r2SCAN predicts that InTbO3 [P63cm, hexagonal] (remark: signs depend on the cell's orientation) has an electronic term of the EO tensor element r33 of -0.13 pm/V, an electronic term of the EO tensor element r51 of 0.19 pm/V and an electronic term of the EO tensor element r13 of 0.19 pm/V.

r2SCAN gives MgZnTi2O6 [R3] (remark: signs depend on the cell's orientation) an electronic term of the EO tensor element r33 of -0.42 pm/V, an electronic term of the EO tensor element r11 of -0.35 pm/V, an electronic term of the EO tensor element r41 of 0.00 pm/V, an electronic term of the EO tensor element r13 of -0.12 pm/V, an electronic term of the EO tensor element r22 of 0.22 pm/V and an electronic term of the EO tensor element r51 of -0.15 pm/V.